Simulation summary

At the DFT (LDA) level, TaNb2N3 in P63/mmc shows a volume of 10.3 Å³/atom. According to r2SCAN+rVV10, C16H16O2S in P-1 has an elastic constant C24 of -5.8 GPa, an elastic constant C25 of 1.9 GPa, an elastic constant C26 of 0.6 GPa, an elastic constant C34 of -3.4 GPa, an elastic constant C35 of 1.0 GPa and an elastic constant C36 of 0.8 GPa.